Al2CuFe2 [R-3m, no. 166] by DFT (r2SCAN) -> interband part of Im ε(ω) at a photon energy of 3 eV 12, interband part of Im ε(ω) at a photon energy of 5 eV 12
hexagonal LiO (0001) on trigonal SiO2 (10-10) by r2SCAN+rVV10 with HSE06 band edges -> Ev(LiO) - Ev(SiO2) 2.56 eV, Ec(LiO) - Ec(SiO2) -0.938 eV
Mg2CaN2 [P-3m1, no. 164], nitrogen self-interstitial (N(i)) by r2SCAN with HSE06 band edges -> no-phonon line energy for electron trapping by the defect in charge state +1 1.81 eV, dFC (electron capture, initial charge state +1) 0.92 eV, ⟨ħω⟩ (e⁻ capture, initial q = +1) 109 meV, HR factor S, lower limit (e⁻ capture, charge state +1) 8.4, classical barrier for electron capture by multiphonon emission at a center of charge +1 0.22 eV, Eem (radiative e⁻ capture, initial charge +1) 0.89 eV
Mn2GeC [P63/mmc, no. 194], (10-12) face by DFT (r2SCAN) -> work function Φ 4.1 eV